{"formula": "hexagonal U₂Re₃Si", "sg": "P6₃/mmc, No. 194", "xc": "r2SCAN", "cell volume V [Å³]": 208.8, "number of formula units Z": 2, "volume per atom [Å³]": 17.40}
{"formula": "orthorhombic LaGaO₃ (lanthanum gallate)", "sg": "Imma, No. 74", "xc": "HSE06", "cell volume V [Å³]": 235.0, "number of atoms in the cell": 20}
{"formula": "monoclinic LaAg₃Sb₂", "sg": "P2/c, No. 13", "xc": "r2SCAN+rVV10", "cell volume V [Å³]": 281.5, "number of atoms in the cell": 12}
{"formula": "TaAg", "sg": "P4/mmm", "xc": "LDA", "cell volume V [Å³]": 32.76, "number of atoms in the cell": 2}
{"formula": "tetragonal Co₅Ge₇", "sg": "I4mm, No. 107", "xc": "r2SCAN", "cell volume V [Å³]": 326.9, "number of atoms in the cell": 24}
{"formula": "InAlGa2O6", "sg": "R3", "xc": "PBE", "cell volume V (hexagonal axes) [Å³]": 314.4, "number of formula units Z": 3}
{"formula": "L12 LaPd3", "sg": "Pm-3m", "xc": "PBEsol", "cell volume V (Z = 1) [Å³]": 71.51, "volume per atom [Å³]": 17.88}
{"formula": "trigonal BiSI (bismuth sulfoiodide)", "sg": "P3m1, No. 156", "xc": "r2SCAN+rVV10", "cell volume V (Z = 1) [Å³]": 98.43}
{"formula": "HCrO2", "sg": "Pmn21", "xc": "LDA", "remark": "not the ground state", "cell volume V (8 atoms) [Å³]": 59.09}
{"formula": "orthorhombic Y₃Cu₄SiGe₃", "sg": "Imm2, No. 44", "xc": "PBEsol", "cell volume V (Z = 2) [Å³]": 371.7}
{"formula": "rhombohedral SrPdAs₂O₆", "sg": "R3m, No. 160", "xc": "rSCAN", "cell volume V (hexagonal axes, Z = 3) [Å³]": 501.3}
{"formula": "monoclinic TaNbV₂O₁₀", "sg": "Pm, No. 6", "xc": "PET-MAD-S 1.6 (machine-learned potential)", "remark": "doubtful: it relaxed to a cell whose proportions differ from the given one's by over 8%", "cell volume V (14 atoms) [Å³]": 218.9, "volume per atom [Å³]": 15.64}
{"formula": "tetragonal SrCuSeF", "sg": "P4/nmm, No. 129", "xc": "HSE06", "cell volume V (8 atoms) [Å³]": 147.8}
{"formula": "3R beta-indium(III) selenide", "xc": "LDA", "cell volume V (hexagonal axes) [Å³]": 365.8, "number of atoms in the cell": 15, "volume per atom [Å³]": 24.38}
{"formula": "orthorhombic In₃Ga₂PAs₄", "sg": "Imm2, No. 44", "xc": "LDA", "cell volume V [Å³]": 502.4, "number of formula units Z": 2, "volume per atom [Å³]": 25.12}
{"formula": "tetragonal Ti₂Cd", "sg": "I4/mmm, No. 139", "xc": "PET-OMat-S (machine-learned potential)", "cell volume V [Å³]": 110.8, "number of formula units Z": 2}